With r2SCAN+rVV10, we obtain for triclinic C5H9Br4Hg2NO2 (P1, #1) (remark: doubtful) a hole eff. mass (directional harmonic avg.) of 2.031 mₑ. Calculations on cubic magnesium hafnium oxide Mg6HfO8 (Fm-3m, #225) with r2SCAN+D3(BJ) yield a hole eff. mass (directional harmonic avg.) of 1.923 mₑ. With SCAN, we obtain for MgZnHg2SeTe3 (Pmm2) a hole eff. mass (directional harmonic avg.) of 0.102 mₑ. With GGA-PBEsol, we obtain for orthorhombic LaPS (Pnma, #62) (remark: doubtful: the gap is so narrow that the bands may be inverted) a hole eff. mass (directional harmonic avg.) of 2.060 mₑ. Calculations on cubic lead niobium iridium oxide Pb2NbIrO6 (Fm-3m, #225) (at the lattice parameters of Ba2NbIrO6) with HLE17 (remark: doubtful) yield a hole eff. mass (directional harmonic avg.) of 2.081 mₑ. Calculations on SrH2PbO2Cl2 (Cm) with r²SCAN yield a hole eff. mass (directional harmonic avg.) of 1.966 mₑ and a largest normal-mode wavenumber at the simulation cell's Brillouin-zone center of 3770 1/cm. With r2SCAN+rVV10, we obtain for SrInFeF6 (P3m1) a hole eff. mass (directional harmonic avg.) of 1.965 mₑ and a maximum site-projected spin moment of 4.123 μB. Calculations on triclinic C12H36Cl12O6S6Tc3 (P-1, #2) with LDA (remark: doubtful) yield a hole eff. mass (directional harmonic avg.) of 7.095 mₑ. With GGA-PBEsol, we obtain for Pb4MgSe5 (R-3m) a hole eff. mass (directional harmonic avg.) of 0.140 mₑ. With mBJ, we obtain for tetragonal PbGeSi4N8 (I-4, #82) (+1.5% shear, axes [100] and [001]) (remark: doubtful) a hole eff. mass (directional harmonic avg.) of 1.652 mₑ. Calculations on triclinic SrSbS4 (P-1, #2) (biaxial ε_∥ = -1.5%, (001) plane) with LDA yield a hole eff. mass (directional harmonic avg.) of 1.087 mₑ. With r2SCAN+D3(BJ), we obtain for orthorhombic C16H8Se3 (P2_12_12_1, #19) (at the lattice parameters of C16H8S3) a hole eff. mass (directional harmonic avg.) of 2.987 mₑ. With GGA-PBEsol, we obtain for rhombohedral YZnAsO (R-3m, #166) a hole eff. mass (directional harmonic avg.) of 0.286 mₑ. With HSE06+D3, we obtain for C16H48Ge4Ga2P2 (P-1) (remark: doubtful) a hole eff. mass (directional harmonic avg.) of 4.149 mₑ. Calculations on α′-digallium trisulfide (Cc, #9) with GGA-PBEsol (remark: doubtful) yield a hole eff. mass (directional harmonic avg.) of 0.659 mₑ. Calculations on triclinic KCdSbBrF5 (P1, #1) with SG4 (remark: doubtful) yield a hole eff. mass (directional harmonic avg.) of 4.012 mₑ. Calculations on hexagonal magnesium tungsten nitride MgWN2 (P6_3/mmc, #194) (biaxial ε_∥ = -1%, (0001) plane) with mBJ yield a hole eff. mass (directional harmonic avg.) of 0.421 mₑ. Calculations on monoclinic CdSbSe2Cl (C2/m, #12) with GGA-PBEsol (remark: doubtful) yield a hole eff. mass (directional harmonic avg.) of 0.866 mₑ. Calculations on NiSe6IBr (P1) with MS1 (remark: doubtful) yield a hole eff. mass (directional harmonic avg.) of 1.813 mₑ. Calculations on cubic sodium lead iridium hydride NaPbIrH6 (F-43m, #216) with HSE (remark: doubtful) yield a hole eff. mass (directional harmonic avg.) of 1.039 mₑ. Calculations on a sheet of SiSe2 (P-4m2) (1 layer) with LDA yield a hole eff. mass (directional harmonic avg.) of 0.530 mₑ. With SCAN, we obtain for chalcopyrite AgGaS2 (I-42d) a hole eff. mass (directional harmonic avg.) of 0.502 mₑ and an optical transition energy (median) of 6.000 eV. Calculations on trigonal Na2ZrF6 (sodium hexafluorozirconate(IV)) (P-31m, #162) with GGA-PBEsol (remark: doubtful) yield a hole eff. mass (directional harmonic avg.) of 8.413 mₑ. Calculations on Tl2In2Br5Cl (P1) with r²SCAN (remark: doubtful) yield a hole eff. mass (directional harmonic avg.) of 1.013 mₑ. With EV93, we obtain for rhombohedral lithium tantalum selenide LiTaSe3 (R3c, #161) a hole eff. mass (directional harmonic avg.) of 0.534 mₑ. With PBEsol+SOC, we obtain for rhombohedral lithium magnesium beryllium nitride Li2MgBeN2 (R3m, #160) a hole eff. mass (directional harmonic avg.) of 0.763 mₑ. With r2SCAN+D3(BJ)-ATM, we obtain for orthorhombic Sr2SiO4 (distrontium silicate) (Fddd, #70) (remark: doubtful) a hole eff. mass (directional harmonic avg.) of 2.174 mₑ. With MS-PBEl, we obtain for Ba2O2Te (C2/m) a hole eff. mass (directional harmonic avg.) of 0.679 mₑ. With r²SCAN, we obtain for monoclinic O (oxygen) (C2/m, #12) (remark: doubtful) a hole eff. mass (directional harmonic avg.) of 2.034 mₑ. With r²SCAN, we obtain for rhombohedral cadmium mercury zinc selenide Cd3HgZn4Se8 (R3m, #160) (at 6 GPa) a hole eff. mass (directional harmonic avg.) of 0.342 mₑ. With GGA-PBEsol, we obtain for orthorhombic Ga4AlAsP4 (Imm2, #44) (+6.75% shear, axes [100] and [010]) a hole eff. mass (directional harmonic avg.) of 0.204 mₑ, a strain energy E_s of 10.18 meV per atom and a shear stress σ_s of 2.337 GPa. Calculations on W3MoO12 (I4mm) (-1% biaxial strain in the (110) plane) with r²SCAN (remark: doubtful) yield a hole eff. mass (directional harmonic avg.) of 1.609 mₑ.